Computed values

## cubic Tl6CdCl8 (space group #225)
r²SCAN+rVV10 shifted to the HSE06 gap results
n_∞: 1.97
ε_∞: 3.89
optical constant n at 589 nm: 2.04
Abbe number (ν_d): 18
direct absorption onset at α = 1 μm⁻¹: 3.36 eV
theoretical absorption onset relative to the band gap: 0.11 eV

## monoclinic TlTm(SO4)2 (space group #12)
r²SCAN shifted to the HSE06 gap results
n_∞: 1.63
ε_∞: 2.66
optical constant n at 589 nm: 1.65
long-wavelength Δn: 0.022
Δn(589 nm): 0.023
Abbe number (ν_d): 55

## monoclinic Na3BiSc2Se6 (space group #12)
r²SCAN shifted to the HSE06 gap results
n_∞: 2.62
ε_∞: 6.85
optical constant n at 589 nm: 2.85
long-wavelength Δn: 0.231
Δn(589 nm): 0.328
Abbe number (ν_d): 8.4

## cubic PtGeSe (space group #198)
r²SCAN shifted to the HSE06 gap results
n_∞: 4.32
ε_∞: 18.6
optical constant n at 589 nm: 5.98
direct absorption onset at α = 1 μm⁻¹: 1.56 eV
theoretical absorption onset relative to the band gap: 0.47 eV
direct absorption onset at α = 10 μm⁻¹: 1.63 eV

## monoclinic PuHfF7 (space group #4)
r²SCAN shifted to the HSE06 gap results
n_∞: 1.49
ε_∞: 2.21
optical constant n at 589 nm: 1.50
long-wavelength Δn: 0.012
Δn(589 nm): 0.014
Abbe number (ν_d): 66

## hexagonal La3CuSnS7 (space group #173)
r²SCAN shifted to the HSE06 gap results
n_∞: 2.53
ε_∞: 6.42
optical constant n at 589 nm: 2.69
long-wavelength Δn: 0.072
Δn(589 nm): 0.090
Abbe number (ν_d): 12

## K2Ag2PuSe4 (space group C2/m)
r²SCAN+rVV10 shifted to the HSE06 gap results
n_∞: 2.78
ε_∞: 7.71
optical constant n at 589 nm: 2.49
long-wavelength Δn: 0.539
Δn(589 nm): 0.186
direct absorption onset at α = 1 μm⁻¹: 1.15 eV

## C6H6N9Na3O3 (space group P-62c)
r²SCAN+rVV10 shifted to the HSE06 gap results
n_∞: 1.74
ε_∞: 3.01
optical constant n at 589 nm: 1.78
long-wavelength Δn: 0.401
Δn(589 nm): 0.444
Abbe number (ν_d): 24

## VBr3 (space group C2/c)
r²SCAN+U+rVV10 shifted to the HSE06 gap results
n_∞: 2.09
ε_∞: 4.38
optical constant n at 589 nm: 2.22
long-wavelength Δn: 0.181
Δn(589 nm): 0.244
direct absorption onset at α = 1 μm⁻¹: 2.64 eV

## rhombohedral Ba4N2BrCl (space group #166)
r²SCAN+rVV10 shifted to the HSE06 gap results
n_∞: 2.19
ε_∞: 4.78
optical constant n at 589 nm: 2.37
long-wavelength Δn: 0.014
Δn(589 nm): 0.003
direct absorption onset at α = 1 μm⁻¹: 2.36 eV

## FeH2Br5 (space group P21/m)
r²SCAN+U+rVV10 shifted to the HSE06 gap results
n_∞: 1.84
ε_∞: 3.39
optical constant n at 589 nm: 1.98
long-wavelength Δn: 0.118
Δn(589 nm): 0.195
direct absorption onset at α = 1 μm⁻¹: 2.62 eV

## tetragonal Na2Li(NH2)3 (space group #84)
r²SCAN shifted to the HSE06 gap results
n_∞: 1.61
ε_∞: 2.59
optical constant n at 589 nm: 1.64
long-wavelength Δn: 0.014
Δn(589 nm): 0.018
Abbe number (ν_d): 34

## HfTiCl6 (space group P-31c)
r²SCAN+U+rVV10 shifted to the HSE06 gap results
n_∞: 1.95
ε_∞: 3.80
optical constant n at 589 nm: 2.17
long-wavelength Δn: 0.108
Δn(589 nm): 0.391
direct absorption onset at α = 1 μm⁻¹: 2.07 eV

## triclinic Sr4Bi3F17 (space group #1)
r²SCAN shifted to the HSE06 gap results
n_∞: 1.67
ε_∞: 2.78
optical constant n at 589 nm: 1.69
long-wavelength Δn: 0.004
Δn(589 nm): 0.004
Abbe number (ν_d): 51

## YAg3Cl6 (space group R-3)
r²SCAN+rVV10 shifted to the HSE06 gap results
n_∞: 1.89
ε_∞: 3.58
optical constant n at 589 nm: 1.93
long-wavelength Δn: 0.007
Δn(589 nm): 0.008
Abbe number (ν_d): 32

## EuSnF7 (space group P21/c)
r²SCAN shifted to the HSE06 gap results
n_∞: 1.43
ε_∞: 2.03
optical constant n at 589 nm: 1.43
long-wavelength Δn: 0.015
Δn(589 nm): 0.016
Abbe number (ν_d): 100

## triclinic C19H17NO3 (space group #2)
r²SCAN+rVV10 shifted to the HSE06 gap results
n_∞: 1.87
ε_∞: 3.48
optical constant n at 589 nm: 1.99
long-wavelength Δn: 0.537
Δn(589 nm): 0.679
Abbe number (ν_d): 6.3

## monoclinic LaZnF5 (space group #15)
r²SCAN shifted to the HSE06 gap results
n_∞: 1.47
ε_∞: 2.17
optical constant n at 589 nm: 1.48
long-wavelength Δn: 0.017
Δn(589 nm): 0.018
Abbe number (ν_d): 85

## rhombohedral RaThAs2 (space group #166)
r²SCAN+rVV10 shifted to the HSE06 gap results
n_∞: 3.40
ε_∞: 11.6
optical constant n at 589 nm: 3.36
long-wavelength Δn: 0.121
Δn(589 nm): 0.273
direct absorption onset at α = 1 μm⁻¹: 0.97 eV

## orthorhombic NaNi2CoF8 (space group #65)
r²SCAN+U shifted to the HSE06 gap results
n_∞: 1.60
ε_∞: 2.56
optical constant n at 589 nm: 1.65
long-wavelength Δn: 0.073
Δn(589 nm): 0.080
direct absorption onset at α = 1 μm⁻¹: 2.92 eV

## FeSn2F6 (space group P-1)
r²SCAN+U+rVV10 shifted to the HSE06 gap results
n_∞: 1.82
ε_∞: 3.32
optical constant n at 589 nm: 1.87
long-wavelength Δn: 0.076
Δn(589 nm): 0.087
Abbe number (ν_d): 25

## triclinic C8H18I4Si2 (space group #2)
r²SCAN+rVV10 shifted to the HSE06 gap results
n_∞: 1.86
ε_∞: 3.44
optical constant n at 589 nm: 1.91
long-wavelength Δn: 0.163
Δn(589 nm): 0.190
Abbe number (ν_d): 23

## monoclinic Mn2Ta2O7 (space group #12)
r²SCAN+U shifted to the HSE06 gap results
n_∞: 1.92
ε_∞: 3.70
optical constant n at 589 nm: 1.96
long-wavelength Δn: 0.061
Δn(589 nm): 0.069
Abbe number (ν_d): 30

## RbLuPo2 (space group R-3m)
r²SCAN shifted to the HSE06 gap+SOC results
n_∞: 2.82
ε_∞: 7.95
optical constant n at 589 nm: 3.87
long-wavelength Δn: 0.258
Δn(589 nm): 0.953
direct absorption onset at α = 1 μm⁻¹: 1.52 eV